DFT results

At the r²SCAN+U level, rhombohedral WO3 in No. 161 shows a volume of the conventional unit cell (hexagonal axes, Z = 24) of 1278 Å³ and a volume per atom of 13.31 Å³.

At the r²SCAN+D3(BJ)-ATM level, KInCl3 in R3 shows a volume of the conventional unit cell (hexagonal axes) of 929.3 Å³ and a number of formula units Z of 6.

According to r²SCAN+rVV10, orthorhombic HgIBr in No. 36 has a volume of the conventional unit cell (Z = 4) of 427.9 Å³.

According to LDA, rhombohedral BiHg2Cl in No. 160 (remark: doubtful: it relaxed to a cell whose proportions differ from the given one's by over 8%) has a volume of the conventional unit cell (hexagonal axes, Z = 3) of 333.4 Å³.

At the r2SCAN level, tetragonal NiGe3P4 in No. 121 shows a volume of the conventional unit cell of 301.3 Å³ and a number of atoms in the cell of 16.

At the PBEsol level, monoclinic SnCu2Te3 in No. 9 shows a volume of the conventional unit cell of 672.7 Å³ and a number of atoms in the cell of 24.

According to MACE-MPA-0 (machine-learned potential), MgO has a volume of the conventional unit cell (Z = 4) of 77.12 Å³ and a volume per atom of 9.640 Å³.

At the PBEsol level, tetragonal Ag3Mn in No. 129 shows a volume of the conventional unit cell of 126.1 Å³ and a number of formula units Z of 2.